Calculated properties

Q: What does r2SCAN with HSE06 band edges give for ScRh/c-BN(001) (remark: this method failed its lab check)?
A: The electron barrier is 3.23 eV and the hole barrier is 2.56 eV.

Task: estimate the r2SCAN+rVV10 with HSE06 band edges result for CuZn(110) on YOF(0001) (rhombohedral oxyfluoride structure).
Answer: electron barrier 3.32 eV